## Sn2Ge3Te5 (Cm), (010) surface, 4.3 Å film
DFT (PBEsol) results
mean nearest-neighbour distance: 2.799 angstrom
separation of the film's two opposite outermost atomic planes: 2.379 angstrom
minimum nearest-neighbour distance: 2.758 angstrom